Computed values

| Compound | Space group | System | Theory | Result |
|---|---|---|---|---|
| ZnO | - | H-H pair (Hᵢ–Hᵢ) | DFT (r2SCAN) | pairing energy (Hᵢ• + Hᵢ• -> (Hᵢ-Hᵢ)••, positive = bound) -0.28 eV |
| orthorhombic La₂GeTe | Pmmn, No. 59 | - | r2SCAN+rVV10 | lanthanum 5d density of states at the Fermi energy per eV per lanthanum atom 0.072; lanthanum 4f density of states at the Fermi energy per eV per lanthanum atom 0.018; germanium 4s density of states at the Fermi energy per eV per germanium atom 0.00; germanium 4p density of states at the Fermi energy per eV per germanium atom 0.16; tellurium 5s density of states at the Fermi energy per eV per tellurium atom 0.00; tellurium 5p density of states at the Fermi energy per eV per tellurium atom 0.029 |
| triclinic KFe₂PdI₈ | P1̄, No. 2 | - | r2SCAN+U+rVV10 | ΔHf -0.48 eV per atom |
| tetragonal NbCuSi | I4/mmm, No. 139 | - | DFT (r2SCAN) | unscreened intraband plasma energy 3.05 eV; lowest-energy plasmon 19.52 eV; solar absorptance αs (opaque) 45 %; light transmittance τv of a 10 nm layer 22 %; spectral width of the hyperbolic regime 0.00 eV; mean interband ε″ (800–2500 nm) 38 |